Computed values

According to LDA, SnGe2SeTe2 (P3m1) has a volume of the unit cell (Z = 1) of 152.8 Å³.